formula, symmetry, method, result
monoclinic Cu2ZnSiTeSe3, #8, HSE, conventional cell volume (Z = 2) 364.6 Å³; volume per atom 22.79 Å³
K2TiGeO5, P4/nmm, r²SCAN, conventional cell volume (18 atoms) 267.8 Å³
orthorhombic BaPdO2, #63, r2SCAN+rVV10, cell volume V (16 atoms) 276.5 Å³
tetragonal Ti3WCoAl5, #99, PET-OMat-S (machine-learned potential), unit cell volume (Z = 1) 151.2 Å³